Simulation summary

Task: estimate the r2SCAN result for cubic Cs2MnFeC6N6 (space group Fm-3m) (remark: has imaginary modes).
Answer: most negative phonon frequency -36 cm^-1 and maximum phonon wavenumber 2183 cm^-1

Q: What does r2SCAN+U give for monoclinic Co2BiF9 (space group C2) (remark: has imaginary modes)?
A: The most negative phonon frequency is -14 cm^-1, the maximum phonon wavenumber is 627 cm^-1 and the frequency of the highest longitudinal optical (LO) mode at the Γ point is 626 cm^-1.

Task: estimate the r2SCAN+rVV10 result for monoclinic C6H4Cl3CsN2O3 (space group P21/m) (remark: has imaginary modes).
Answer: most negative phonon frequency -52 cm^-1 and maximum phonon wavenumber 3638 cm^-1

Task: estimate the r2SCAN+U result for thortveitite-type Mn2As2O7 (remark: has imaginary modes).
Answer: most negative phonon frequency -66 cm^-1, maximum phonon wavenumber 1018 cm^-1 and frequency of the highest longitudinal optical (LO) mode at the Γ point 1018 cm^-1

Q: What does r2SCAN give for tetragonal SrN2H4 (space group I41/amd) (remark: has imaginary modes)?
A: The most negative phonon frequency is -73 cm^-1 and the maximum phonon wavenumber is 3466 cm^-1.

Task: estimate the r2SCAN result for monoclinic CaSiP2O8 (space group C2/m) (remark: has imaginary modes).
Answer: most negative phonon frequency -82 cm^-1, maximum phonon wavenumber 1269 cm^-1 and frequency of the highest longitudinal optical (LO) mode at the Γ point 1269 cm^-1

Task: estimate the r2SCAN+rVV10 result for orthorhombic ZrRb2S3 (space group Cmcm) (remark: has imaginary modes).
Answer: most negative phonon frequency -29 cm^-1, maximum phonon wavenumber 443 cm^-1 and frequency of the highest longitudinal optical (LO) mode at the Γ point 443 cm^-1

Q: What does r2SCAN give for rhombohedral ZnAgF3 (space group R-3c) (remark: has imaginary modes)?
A: The most negative phonon frequency is -35 cm^-1 and the maximum phonon wavenumber is 514 cm^-1.

Q: What does r2SCAN+rVV10 give for tetragonal NbTe4 (space group P4/mcc) (remark: has imaginary modes)?
A: The most negative phonon frequency is -71 cm^-1 and the maximum phonon wavenumber is 229 cm^-1.

Task: estimate the r2SCAN result for trigonal V2BiCs3O8 (space group P-3m1) (remark: has imaginary modes).
Answer: most negative phonon frequency -26 cm^-1, maximum phonon wavenumber 963 cm^-1 and frequency of the highest longitudinal optical (LO) mode at the Γ point 963 cm^-1

Task: estimate the r2SCAN+rVV10 result for cubic antiperovskite AuRb3O (remark: has imaginary modes).
Answer: most negative phonon frequency -20 cm^-1

Q: What does r2SCAN give for tetragonal Ruddlesden-Popper Hf2Sr3O7 (remark: has imaginary modes)?
A: The most negative phonon frequency is -137 cm^-1, the maximum phonon wavenumber is 863 cm^-1 and the frequency of the highest longitudinal optical (LO) mode at the Γ point is 752 cm^-1.

Q: What does r2SCAN give for Ba2AgCuS2F2 (space group P-4m2) (remark: has imaginary modes)?
A: The most negative phonon frequency is -60 cm^-1, the maximum phonon wavenumber is 361 cm^-1 and the frequency of the highest longitudinal optical (LO) mode at the Γ point is 361 cm^-1.

Q: What does r2SCAN give for hexagonal CsHgNO3Cl2 (space group P63/mmc) (remark: has imaginary modes)?
A: The most negative phonon frequency is -11 cm^-1, the maximum phonon wavenumber is 1383 cm^-1 and the frequency of the highest longitudinal optical (LO) mode at the Γ point is 1383 cm^-1.